r2SCAN+rVV10 predicts that tetragonal lithium cobalt selenide (LiCoSe2) (I-42d) has a volume of the unit cell of 345.6 Å³, a number of formula units Z of 4 and a volume per atom of 21.60 Å³. PET-OMAD-S+D3(BJ) (machine-learned potential) gives zinc-blende BeS a cell volume of 110.2 Å³ and a number of atoms in the cell of 8. DFT-PBEsol gives monoclinic CuGe2P3 (Cm) a cell volume (12 atoms) of 227.8 Å³ and a volume per atom of 18.98 Å³. DFT-PBEsol gives ScAgSe2 (P-421m) a conventional cell volume of 167.7 Å³ and a number of atoms in the cell of 8.